DFT results

BaMgO2 (P4/nmm) was studied in r2SCAN+rVV10, where its unit-cell volume equals 119.4 Å³ and its number of formula units Z equals 2.
Cr1 Cs4 O4 (C2/c) was studied in PBE+U, where its cell volume equals 923.4 Å³, its number of atoms in the cell equals 36 and its volume per atom equals 25.65 Å³.
Within PBEsol, Cu3 Ti1 (Pm3̄m) is found to have a cell volume (4 atoms) of 51.50 Å³.
Within PBE, Ca1 Sb2 Zr1 (R3̄m) is found to have a volume of the unit cell (hexagonal axes, Z = 3) of 339.4 Å³.
Within SevenNet-0 (machine-learned potential), Al1 Ca1 Co1 Sr1 (Cm) is found to have a conventional cell volume (Z = 2) of 234.2 Å³ and a volume per atom of 29.27 Å³.
Nb1 Si8 Ti4 Zr3 (Pmm2) was studied in MACE-MPA-0 (machine-learned potential), where its volume of the unit cell (16 atoms) equals 257.8 Å³ and its volume per atom equals 16.11 Å³.
Na2NbNO6 (R32) was studied in MACE-MPA-0+D3(BJ) (machine-learned potential), where its cell volume V (hexagonal axes, 30 atoms) equals 409.4 Å³.
Eu1 Te6 Th1 (Amm2) was studied in r2SCAN+rVV10, where its volume of the unit cell (Z = 2) equals 504.0 Å³.
Within PBEsol, Ca3 In1 O1 (Pm3̄m) is found to have a conventional cell volume (Z = 1) of 111.7 Å³ and a volume per atom of 22.35 Å³.
Hf8 N9 Sc2 Sn2 (P4/mmm) was studied in r2SCAN, where its cell volume equals 287.7 Å³, its number of atoms in the cell equals 21 and its volume per atom equals 13.70 Å³.
Within PET-OMat-S (machine-learned potential), Fe2 Hf3 Se4 Ti3 Zr6 (P31m) is found to have a unit cell volume of 333.3 Å³ and a number of formula units Z of 1.
La1 N1 Ta8 (I4mm) was studied in r2SCAN, where its unit-cell volume equals 380.8 Å³ and its number of atoms in the cell equals 20.
Within r2SCAN+SOC, Pt1 Ta2 Ti1 (Ama2) is found to have a volume of the conventional unit cell (16 atoms) of 266.8 Å³ and a volume per atom of 16.67 Å³.
Within r2SCAN, Au1 Lu1 Y1 (Pnma) is found to have a volume of the conventional unit cell of 303.5 Å³ and a number of atoms in the cell of 12.
Within r2SCAN, Au1 Pd1 Sn8 (C222) is found to have a conventional cell volume of 495.8 Å³, a number of formula units Z of 2 and a volume per atom of 24.79 Å³.
Within r2SCAN, Al3 La1 Ni2 (P6/mmm) is found to have a unit cell volume of 101.0 Å³ and a number of formula units Z of 1.
Au1 Ba1 Sn1 (P6̄m2) was studied in OFR2, where its unit-cell volume (Z = 1) equals 90.82 Å³ and its volume per atom equals 30.27 Å³.
Within r2SCAN+rVV10, Be4 Cd1 Hf10 Si8 Ta2 Te4 (C2/m) is found to have a cell volume V of 1055 Å³ and a number of atoms in the cell of 58.
Au3 In2 Zn2 (C2/m) was studied in r2SCAN, where its cell volume (Z = 2) equals 268.5 Å³.
Within PET-OMAD-S (machine-learned potential), As1 Bi1 Se1 (Pnma) is found to have a unit cell volume of 302.5 Å³ and a number of formula units Z of 4.
F2 Hg1 (Fm3̄m) was studied in revTPSS, where its unit cell volume (12 atoms) equals 172.8 Å³.
Li1 O4 Rb1 Ru1 (P6₃) was studied in r2SCAN, where its unit-cell volume equals 246.0 Å³ and its number of formula units Z equals 2.
Within PET-MAD-S 1.6 (machine-learned potential), Ru2 S1 Sb2 Te1 (P2₁) is found to have a cell volume of 246.3 Å³ and a number of formula units Z of 2.
VW7 (P4/mmm) was studied in HSE06, where its unit-cell volume equals 123.9 Å³, its number of formula units Z equals 1 and its volume per atom equals 15.48 Å³.
In1 O8 Sc3 Sr2 (Cm) was studied in vdW-DF3-opt1, where its unit cell volume (28 atoms) equals 354.2 Å³.
Ag1 Co1 Cu1 Ir1 (Pmm2) was studied in r2SCAN, where its volume of the unit cell (Z = 1) equals 55.19 Å³.
chalcopyrite CuInS₂ (I4̄2d) was studied in HSE06, where its unit cell volume equals 344.5 Å³, its number of formula units Z equals 4 and its volume per atom equals 21.53 Å³.
Within r2SCAN+rVV10, Eu1 N5 Pr4 (R3̄m) is found to have a unit-cell volume (hexagonal axes, 30 atoms) of 517.8 Å³ and a volume per atom of 17.26 Å³.
Within HSE06, ordered Cs₁.₅Rb₀.₅Se (Fmmm) is found to have a cell volume V of 2341 Å³ and a number of atoms in the cell of 48.
Within r2SCAN, B2 F7 Rb1 (C2) is found to have a unit cell volume of 287.4 Å³ and a number of atoms in the cell of 20.
Within SevenNet-0 (machine-learned potential), Al1 N3 Sc1 Y1 (I4mm) is found to have a cell volume V (12 atoms) of 143.5 Å³.
Within PET-OMat-S (machine-learned potential), Nb1 P2 Ta1 (Imm2) is found to have a unit-cell volume of 128.4 Å³ and a number of formula units Z of 2.